DFT results

formula & space group & theory & absorption of a small sphere in water (400 to 700 nm) [μm²/μm³] & absorption of a small sphere in water (700 to 1350 nm) [μm²/μm³] \\
\hline
CaMgRh & Pnma, orthorhombic & DFT (r2SCAN) & 22 & 5.6 \\
Au$_2$CaLaSb$_2$ & P6$_3$/mmc, hexagonal & r2SCAN+rVV10 & 12 & 4.1 \\
AlGe$_4$La$_2$Pd$_3$ & P$\bar{4}$m2, tetragonal & DFT (r2SCAN) & 15 & 7.5 \\
Ag$_4$S$_8$SnY$_3$ & R$\bar{3}$m, rhombohedral & DFT (r2SCAN) & 5.4 & 2.0 \\
Sc5Rh4Zn & P4/mmm & DFT (r2SCAN) & 23 & 5.7 \\
Ni$_5$P$_2$Sc & Immm, orthorhombic & DFT (r2SCAN) & 19 & 5.5 \\
Co$_3$MgSi$_7$ & R$\bar{3}$c, rhombohedral & DFT (r2SCAN) & 7.9 & 3.1 \\
LaPd2SbAs & P4/nmm & DFT (r2SCAN) & 18 & 8.1 \\